{"compound": "PtAg₃", "space_group": "Pm3̄m", "method": "r²SCAN+SOC", "volume of the unit cell [Å³]": 66.42, "number of atoms in the cell": 4}
{"compound": "HfMnZn₂", "space_group": "R3̄m", "method": "r2SCAN", "volume of the conventional unit cell (hexagonal axes) [Å³]": 1132, "number of formula units Z": 18, "volume per atom [Å³]": 15.72}
{"compound": "ReFe", "space_group": "Pmma", "method": "PET-OMat-S (machine-learned potential)", "cell volume V [Å³]": 50.82, "number of atoms in the cell": 4, "volume per atom [Å³]": 12.71}
{"compound": "Ba₃Sr₂CaPd₃Ag₃", "space_group": "C2", "method": "vdW-DF", "cell volume (Z = 2) [Å³]": 765.9}
{"compound": "MgYIr₂Ga₂", "space_group": "P3̄m1", "method": "PBEsol", "unit cell volume (Z = 1) [Å³]": 103.3, "volume per atom [Å³]": 17.22}
{"compound": "SrYSi4N7", "space_group": "P63mc", "method": "r2SCAN", "unit cell volume (Z = 2) [Å³]": 307.6}
{"compound": "VMoN₂", "space_group": "P3̄m1", "method": "PET-OMat-S (machine-learned potential)", "unit cell volume (Z = 1) [Å³]": 37.57, "volume per atom [Å³]": 9.392}
{"compound": "Zn₂MnPd₂O₈", "space_group": "C2/m", "method": "r2SCAN", "unit cell volume (Z = 2) [Å³]": 283.1, "volume per atom [Å³]": 10.89}
{"compound": "TiIr2Al", "space_group": "Fm-3m", "method": "r2SCAN", "unit cell volume [Å³]": 228.5, "number of formula units Z": 4}
{"compound": "ScNi₂TaO₆", "space_group": "R3", "method": "CHGNet 0.3.0 (machine-learned potential)", "conventional cell volume (hexagonal axes) [Å³]": 334.4, "number of formula units Z": 3}
{"compound": "MgHgS₁₀", "space_group": "C2/m", "method": "PBE+D3(BJ)", "unit cell volume (24 atoms) [Å³]": 527.6}
{"compound": "DyCu₃₁O₄₈", "space_group": "R3", "method": "r²SCAN+U", "unit cell volume (hexagonal axes, Z = 3) [Å³]": 2294}
{"compound": "ScNbSb₂Cl₂", "space_group": "P6̄m2", "method": "PBE+D3(BJ)", "unit cell volume (Z = 1) [Å³]": 133.1, "volume per atom [Å³]": 22.18}
{"compound": "MgSc₂HfN₄", "space_group": "P2/m", "method": "r2SCAN", "conventional cell volume [Å³]": 90.00, "number of atoms in the cell": 8}
{"compound": "YTi₂", "space_group": "R3̄m", "method": "HSE06", "conventional cell volume (hexagonal axes) [Å³]": 194.6, "number of atoms in the cell": 9}
{"compound": "Y₂Pt₄InSn₃", "space_group": "P4̄m2", "method": "r2SCAN", "unit cell volume [Å³]": 216.9, "number of atoms in the cell": 10}